Calculated properties

MoFe2 Laves phase in No. 194 by r2SCAN meta-GGA → ωp 2.97 eV, root-mean-square Fermi velocity 2.54 ×10⁵ m/s, ρ0λ product 15.1 ×10⁻¹⁶ Ω m², ωp,min 2.86 eV, largest principal value of ωp 3.02 eV, resistivity–mean free path product along the best axis 15.0 ×10⁻¹⁶ Ω m²
NaCm3SiS7 in No. 173 by r2SCAN meta-GGA → Cm 6d orbital occupancy per atom 1.8, Cm 5f orbital occupancy per atom 7.1, occupied Cm 5f band center relative to the VBM -2.45 eV, number of 3p electrons per silicon atom in filled states 2.1, number of 3p electrons per sulfur atom in filled states 4.7, barycentre of the filled part of the S 3p band referenced to the valence band edge Ev -2.09 eV
SrAl2(PO4)2F2 in No. 19 by r2SCAN meta-GGA → highest linear electro-optical (Pockels) coefficient 0.39 pm/V, maximum electro-optic figure of merit n³r 1.55 pm/V, highest n³r normalized by the relative permittivity in the field direction 0.23 pm/V
BaAg2SnSe3S in No. 1 by r²SCAN+rVV10 → energy separation ΔE to the next valence band 1.74 eV